Computed values

According to r2SCAN meta-GGA, indium (In) (P4132) has a cohesive energy (E_coh) of 2.38 eV atom⁻¹, a DOS at EF of 0.40 per eV per atom, an unrenormalised electronic heat capacity coefficient of 0.94 mJ/(mol K²) and a density of 7.04 g/cm³. As measured, In (I4/mmm) has a Sommerfeld coefficient of 1.66 mJ/(mol K²). As measured, In (face-centred tetragonal, I4/mmm) has a density of 7.31 g/cm³ (293 K). As measured, In (tetragonal, I4/mmm) has a cohesive energy of 2.52 eV per atom.
At the r2SCAN meta-GGA level, Ti3MoMn4 (P4/mmm) shows a cohesive energy (E_coh) of 4.14 eV atom⁻¹, a DOS at EF of 0.49 per eV per atom, an unrenormalised electronic heat capacity coefficient of 9.20 mJ/(mol K²) and a density of 7.17 g/cm³.